First-principles data

r²SCAN predicts that Mg2Si5N8 (Cc) (remark: signs depend on the cell's orientation) has a linear electrooptic coefficient r53 (ionic term) of -0.04 pm/V, a linear electrooptic coefficient r33 (ionic term) of 0.02 pm/V, a linear electrooptic coefficient r11 (ionic term) of 0.15 pm/V, a linear electrooptic coefficient r21 (ionic term) of 0.13 pm/V, a linear electrooptic coefficient r13 (ionic term) of -0.06 pm/V and a linear electrooptic coefficient r51 (ionic term) of -0.05 pm/V.
r²SCAN gives LiSiBO4 (I-4) (remark: signs depend on the cell's orientation) a linear electrooptic coefficient r63 (ionic term) of -0.60 pm/V, a linear electrooptic coefficient r13 (ionic term) of -0.26 pm/V, a linear electrooptic coefficient r51 (ionic term) of -0.22 pm/V and a linear electrooptic coefficient r41 (ionic term) of -0.26 pm/V.